Calculated properties

Formula, Space group, Functional, Result
Zr3O4, I4/mmm, HSE06, volume of the conventional unit cell (14 atoms) 170.7 Å³
orthorhombic Ni9Hf5As7, No. 38, PBE, volume of the conventional unit cell 617.0 Å³; number of formula units Z 2
ReSi, P213, PBEsol, volume of the conventional unit cell (Z = 4) 107.7 Å³; volume per atom 13.47 Å³
cubic In3S4, No. 227, PBEsol, volume of the conventional unit cell (56 atoms) 1328 Å³; volume per atom 23.71 Å³
MgCu2-type Pt2Ba, -, MACE-MPA-0 (machine-learned potential), volume of the conventional unit cell 530.8 Å³; number of atoms in the cell 24
TmGaSi, I41md, r2SCAN, volume of the conventional unit cell 226.9 Å³; number of atoms in the cell 12
trigonal PdAg2Cs3Cl9, No. 164, r2SCAN+rVV10, volume of the conventional unit cell 392.2 Å³; number of formula units Z 1; volume per atom 26.15 Å³
monoclinic Pt3TeS2Se3, No. 8, r2SCAN+rVV10, volume of the conventional unit cell (18 atoms) 382.2 Å³